Computed values

With DFT-r2SCAN, we obtain for beryllium ammonium phosphate (Pna21, #33) an E above hull of 0.0 meV/atom, a cohesive energy of 4.65 eV atom⁻¹ and a theoretical density of 2.19 g/cm3.
With DFT-r2SCAN, we obtain for rhombohedral aluminum trifluoride an E above hull of 0.0 meV/atom, a cohesive energy of 5.43 eV atom⁻¹ and a theoretical density of 3.24 g/cm3. In experiments on it, the cohesive energy is 2067.5 kJ/mol (298 K, standard enthalpy of atomisation) and the density is 3.1 g/cm³ (trigonal).
With DFT-r2SCAN, we obtain for Li3La2NpS6 (C2/m) an E above hull of 52 meV/atom, a cohesive energy of 4.91 eV atom⁻¹, a theoretical density of 4.42 g/cm3 and a ΔE_f with SOC of -2.008 eV atom⁻¹.
With DFT-r2SCAN, we obtain for K2F13 (P-1, #2) an E above hull of 50 meV/atom, a cohesive energy of 1.69 eV atom⁻¹ and a theoretical density of 2.25 g/cm3.
With r²SCAN+rVV10, we obtain for WMo2Te2Se4 (P3m1, #156) an E above hull of 39 meV/atom, a cohesive energy of 4.54 eV atom⁻¹, a theoretical density of 7.64 g/cm3 and a ΔE_f with SOC of -0.508 eV atom⁻¹.
With r²SCAN+U, we obtain for Na6VF8 (Fm-3m) an E above hull of 6 meV/atom and a theoretical density of 2.91 g/cm3.
With r²SCAN+U, we obtain for MgV3O(PO4)3 (P21) an E above hull of 61 meV/atom and a theoretical density of 3.31 g/cm3.
Calculations on Ba2MgAsP (Cmc21, #36) with r²SCAN+rVV10 yield an E above hull of 9 meV/atom, a cohesive energy of 3.81 eV atom⁻¹ and a theoretical density of 4.32 g/cm3.
With r²SCAN+rVV10, we obtain for C10H24ClGaN2O2 (P-1, #2) an E above hull of 130 meV/atom, a cohesive energy of 4.14 eV atom⁻¹ and a theoretical density of 1.52 g/cm3.
Calculations on cesium nickel hexacyanoferrate(II) (Fm-3m, #225) with DFT-r2SCAN yield an E above hull of 12 meV/atom, a cohesive energy of 5.52 eV atom⁻¹ and a theoretical density of 3.35 g/cm3.
Calculations on BiCu3O2(SeO3)2Br (Pmmn) with r²SCAN+U+rVV10 yield an E above hull of 0.0 meV/atom, a theoretical density of 5.75 g/cm3 and a ΔE_f with SOC of -0.949 eV atom⁻¹.
With r²SCAN+U, we obtain for LuCr4Am3O12 (Pm, #6) an E above hull of 13 meV/atom, a theoretical density of 9.60 g/cm3 and a ΔE_f with SOC of -2.981 eV atom⁻¹.
Calculations on ThMgIr2H6 (R-3m) with DFT-r2SCAN yield an E above hull of 0.0 meV/atom, a cohesive energy of 4.14 eV atom⁻¹, a theoretical density of 11.19 g/cm3 and a ΔE_f with SOC of -0.541 eV atom⁻¹.
Calculations on Rb3LiPu2O6 (C2/m, #12) with DFT-r2SCAN yield an E above hull of 43 meV/atom, a cohesive energy of 4.79 eV atom⁻¹, a theoretical density of 6.86 g/cm3 and a ΔE_f with SOC of -2.536 eV atom⁻¹.
With r²SCAN+rVV10, we obtain for Rb3In2I5 (C2/m) an E above hull of 35 meV/atom, a cohesive energy of 2.71 eV atom⁻¹, a theoretical density of 4.09 g/cm3 and a ΔE_f with SOC of -1.185 eV atom⁻¹.
Calculations on Cu2InBS4 (I-4) with DFT-r2SCAN yield an E above hull of 27 meV/atom, a cohesive energy of 4.04 eV atom⁻¹ and a theoretical density of 4.53 g/cm3.